Simulation summary

DFT-r2SCAN run on trigonal Ba2S3Sr [No. 164] finished: cell volume = 187.4 Å³, number of atoms in the cell = 6, volume per atom = 31.23 Å³